Computed values

Bi2OF4 [C2/c]
functional: strained cells' levels (r²SCAN, without spin-orbit coupling)
valence-band deformation potential: 2.3 eV